Computed values

r²SCAN+rVV10 gives FrNbS3 (Pnma) an electron occupation of the 4d subshell per niobium atom of 3.8, an electron occupation of the 3p subshell per sulfur atom of 4.6 and a VBM-referenced center of mass of the occupied S 3p partial DOS of -1.81 eV.